Tl3RuBr2F6 (C2/m) by r2SCAN → plasma frequency 0.46 eV, RMS Fermi velocity 1.10 ×10⁵ m/s, ρ0λ product 363 ×10⁻¹⁶ Ω m², smallest principal plasma frequency 0.27 eV, max. plasma freq. 0.60 eV, product of bulk resistivity and mean free path (ρ0λ) along the optimal axis 281 ×10⁻¹⁶ Ω m²
rock-salt BaO (Fm-3m) by r2SCAN → V/N 21.3 Å³/atom